DFT results

Within r2SCAN+U, the magnesium iron titanium oxide MgFeTi4O10 [Amm2] is found to have a unit cell volume (Z = 2) of 368.3 Å³.

the tungsten phosphide W2P3 [P63/mmc] was studied in r2SCAN+D3(BJ), where its unit cell volume (Z = 2) equals 159.4 Å³.

rhombohedral NbLiO3 [R3c] was studied in PET-MAD-S 1.6 (machine-learned potential), where its unit cell volume (hexagonal axes, Z = 6) equals 316.1 Å³.

Heusler TiRu2Ga [Fm-3m] was studied in SevenNet-l3i5 (machine-learned potential), where its unit cell volume (Z = 4) equals 228.5 Å³.